Simulation summary

Calculations on Ag2CrCO2F6 (P-1) with r²SCAN yield a volume of the conventional unit cell of 181.7 Å³, a number of formula units Z of 1 and a volume per atom of 15.14 Å³.

With r2SCAN+rVV10, we obtain for RbTlAgCl3 (P21/m) a unit-cell volume (Z = 2) of 376.3 Å³ and a volume per atom of 31.36 Å³.

With GGA-PBEsol, we obtain for Nb2WMo (Fm-3m) a cell volume V (16 atoms) of 262.1 Å³.

Calculations on C18H10Te4 (P-1) with rVV10 yield a unit-cell volume of 412.9 Å³, a number of atoms in the cell of 32 and a volume per atom of 12.90 Å³.

With r²SCAN, we obtain for RhPSe (Pbca) a volume of the unit cell (24 atoms) of 403.9 Å³.

Calculations on Al2ClF5 (I4/mmm) with r²SCAN yield a cell volume (Z = 2) of 212.8 Å³.

Calculations on MoRe (R-3m) with GGA-PBE yield a cell volume (hexagonal axes) of 92.49 Å³, a number of atoms in the cell of 6 and a volume per atom of 15.42 Å³.

Calculations on tantalum dihydride (Fm-3m) with r2SCAN+SOC yield a conventional cell volume (Z = 4) of 91.70 Å³.

With r²SCAN, we obtain for AgGaB4S8 (P-4) a unit cell volume (Z = 1) of 226.0 Å³.

Calculations on In2Ga6As3PSb4 (Fmm2) with PET-OMat-S (machine-learned potential) yield a cell volume V of 1786 Å³ and a number of formula units Z of 4.

Calculations on Ni2HgPb (P-6m2) with PET-OMat-S (machine-learned potential) yield a volume of the conventional unit cell of 220.4 Å³, a number of formula units Z of 3 and a volume per atom of 18.37 Å³.

Calculations on AgCu3Co2Sb2 (R3m) with MACE-MPA-0 (machine-learned potential) yield a unit cell volume (hexagonal axes, 24 atoms) of 387.0 Å³ and a volume per atom of 16.12 Å³.

With r2SCAN+rVV10, we obtain for TiSe5 (Cmcm) a unit cell volume of 584.8 Å³ and a number of formula units Z of 4.

With r2SCAN+rVV10, we obtain for YCo2NiGa4 (R-3m) a volume of the unit cell (hexagonal axes) of 352.6 Å³ and a number of formula units Z of 3.

With vdW-DF3-opt1, we obtain for CdZn5S3Te3 (P3m1) a volume of the unit cell (Z = 1) of 294.6 Å³.

With GGA-PBEsol, we obtain for copper(II) fluoride (Pa-3) a unit cell volume of 122.3 Å³ and a number of atoms in the cell of 12.

Calculations on Ga4SiGe3O14 (R-3m) with GGA-PBEsol yield a volume of the unit cell (hexagonal axes, 66 atoms) of 622.6 Å³.

With GGA-PBEsol, we obtain for GeSi4 (Imm2) a unit-cell volume (20 atoms) of 410.3 Å³.

Calculations on RbMoIn2F6 (Fm-3m) with GGA-PBE yield a unit cell volume of 832.1 Å³, a number of atoms in the cell of 40 and a volume per atom of 20.80 Å³.

Calculations on wurtzite GaP (P63mc) with r²SCAN yield a unit-cell volume (4 atoms) of 80.89 Å³ and a volume per atom of 20.22 Å³.

Calculations on Cu2ZnPbO4 (C2/m) with r²SCAN yield a volume of the unit cell (16 atoms) of 213.2 Å³.

Calculations on magnesium orthotitanate (P-3m1) with MACE-MPA-0 (machine-learned potential) yield a cell volume V (Z = 2) of 164.1 Å³.

Calculations on TiWCo6 (P4/mmm) with GGA-PBE yield a unit cell volume (Z = 1) of 91.74 Å³ and a volume per atom of 11.47 Å³.

With r2SCAN+rVV10, we obtain for KSrCu2P2 (P-3m1) a unit cell volume (Z = 1) of 128.1 Å³ and a volume per atom of 21.35 Å³.